Calculated properties

Y in the Al matrix (T = 500 K) by DFT (r2SCAN) -> volume added per dissolved atom 18.1 Å³